DFT results

Q: What does r2SCAN meta-GGA give for AlW₄Se₈ (No. 216)?
A: The net magnetization is 0.043 T.

Q: What does DFT (PBEsol) give for the (100) facet of BaMnN₃ (No. 63) (6.2 Å thick film)?
A: The average nearest-neighbor distance ⟨dNN⟩ is 1.757 Å and the shortest interatomic distance d_min is 1.227 Å.

Task: estimate the r²SCAN+D3(BJ) result for GaNbO₄ (gallium niobate) (No. 63).
Answer: static relative permittivity 9.9

Q: What does r2SCAN meta-GGA give for LaMg2 (P63/mmc)?
A: The electron–phonon mass-enhancement parameter λ is 0.81, the proportion of the total e-ph coupling strength λ carried by the three lowest-lying branches is 25 %, the SC transition temperature (Tc) is 3.4 K, the anisotropic superconducting transition temperature is 3.5 K, the superconducting transition temperature from the McMillan formula is 3.6 K and the critical temperature Tc estimated with the Allen–Dynes equation is 3.8 K.
As measured, LaMg2 (C15, Fd-3m) has a superconducting temperature of 1.05 K.